Computed values

Within DFT-HSE06, Mg2Au5P2 (#123) is found to have a volume of 17.8 Å³ per atom.

Ag2Cr3SbS8 (#166) (for T = 300 K) was studied in DFT-r2SCAN, where its cubic forces at classical thermal displacements percent of harmonic equals 17, its four phonon percent of heat carrying phonons scattering equals 8 and its tunnelling percent of conductivity equals 3.